{"formula": "AgGeSbO5", "sg": "C2/c", "case": "N on O's site, site 8f at 0.11 0.2 0.62, in the growth that favours it most", "xc": "r2SCAN with HSE06 band edges", "defect formation energy ΔH_D,q (q = -1, E_F = E_V) [eV]": 5.17}
{"formula": "monoclinic Sr₂ZnReO₆", "sg": "P2₁/c, no. 14", "xc": "r2SCAN", "formation energy from the elements [eV/atom]": -2.40}
{"formula": "rhombohedral RbLuS₂(10-14)/trigonal Te(10-10) stack", "xc": "r2SCAN+rVV10 with HSE06 band edges", "valence band step from the substrate to the film [eV]": -1.09, "conduction band step from the substrate to the film [eV]": 1.73}
{"formula": "hexagonal Sr₂Pd₆Sb₃", "sg": "P-62m, no. 189", "xc": "r2SCAN", "orbital-resolved DOS at E_F for Sr 4d (eV⁻¹ per Sr atom)": 0.17, "orbital-resolved DOS at E_F for Pd 4d (eV⁻¹ per Pd atom)": 0.16, "orbital-resolved DOS at E_F for Sb 5s (eV⁻¹ per Sb atom)": 0.025, "orbital-resolved DOS at E_F for Sb 5p (eV⁻¹ per Sb atom)": 0.24}
{"formula": "AgAu6Zn2", "sg": "C2/m", "xc": "r2SCAN", "remark": "metallic, and in good metals electrons carry most of the heat", "K/μ": 7.53, "speed of longitudinal sound waves [km s⁻¹]": 3.15, "transverse acoustic velocity [km s⁻¹]": 1.06, "v_m [km s⁻¹]": 1.20, "T_D [K]": 140, "κ_ph,min [W/(m·K)]": 0.45}
{"formula": "a-(HfO₂)₀.₃₃₇(ZrO₂)₀.₂₈₁(TiO₂)₀.₂₅₈(Al₂O₃)₀.₁₂₄", "xc": "r2SCAN with HSE06's shift", "remark": "a learned potential made the glass", "calculated Tauc gap [eV]": 4.424, "refractive index at 633 nm": 2.116}
{"formula": "tetragonal Ba₂Pd₄Sn₃As", "sg": "P-4m2, no. 115", "xc": "r2SCAN", "interband ε_2 at 3 eV": 6.5, "interband ε_2 at 5 eV": 6.5}
{"formula": "cubic Fr₂ZnF₆", "sg": "Fm-3m, no. 225", "xc": "r2SCAN", "E_above_hull [meV atom⁻¹]": 0.0, "density ρ [g/cm^3]": 5.39, "ΔE_f with SOC [eV/atom]": -2.230}
{"formula": "ZnAlF5·2H2O", "sg": "Imma", "xc": "r2SCAN", "root-mean-square displacement of zinc atoms along a at 298 K [Å]": 0.081, "b-axis RMS displacement of Zn at 298 K [Å]": 0.092, "root-mean-square displacement of zinc along the c axis at 298 K [Å]": 0.099, "root-mean-square displacement of aluminum atoms along a at 298 K [Å]": 0.067, "b-axis RMS displacement of Al at 298 K [Å]": 0.074, "root-mean-square displacement of aluminum along the c axis at 298 K [Å]": 0.082}
{"formula": "Ba7Al(BO3)6", "sg": "R-3", "case": "(3-2-12) surface, ending in 2 O (out of 3 O) over O (out of 3 O) and B", "xc": "r2SCAN", "E_surf [J/m2]": 0.60}
{"formula": "orthorhombic Bi₂CoPtO₈", "sg": "Cmmm, no. 65", "xc": "r2SCAN+U", "rigidity modulus [GPa]": 73.6, "Young modulus [GPa]": 193, "Poisson's ratio (μ)": 0.31, "density ρ [g/cm^3]": 9.06, "bulk modulus [GPa]": 170, "elastic anisotropy (universal index)": 2.3}
{"formula": "orthorhombic YCoO₃", "xc": "r2SCAN", "net magnetization [Bohr magnetons per atom]": 0.00}